DFT results

PET-OMat-S+D3(BJ) (machine-learned potential) gives cubic Na$_3$PS$_4$ a cell volume of 322.3 Å³ and a number of atoms in the cell of 16.
DFT (r2SCAN) gives BaZr4N6 (space group P2/c) a cell volume of 342.8 Å³, a number of atoms in the cell of 22 and a volume per atom of 15.58 Å³.